Computed values

Crystal	Symmetry	Theory	Ziman resistivity ρ_e-ph at T = 77 K [micro-ohm cm]
Hf2ZnN	Cmcm	the Boltzmann equation for a metal (r2SCAN, scaled by Ziman's formula, with PBEsol's spin-orbit correction)	11.30